First-principles data

CeCu₂Zn₃ [P6/mmm, hexagonal] by r2SCAN => cell volume V 98.28 Å³, number of atoms in the cell 6